With DFT-r2SCAN, we obtain for Ba2Au4InAl3 (space group P-4m2) a crystallographic density D_x of 8.86 g/cc.